Computed values

Q: What does GGA-PBE give for tetragonal Co₂IrMo (P4/mmm, tetragonal)?
A: The total magnetic moment per atom is 0.2 μ_B/atom.

Q: What does r2SCAN+D4 give for tetragonal Au₂HgO₂ (P4₁2₁2, tetragonal)?
A: The total magnetic moment per atom is 0.0 μ_B/atom.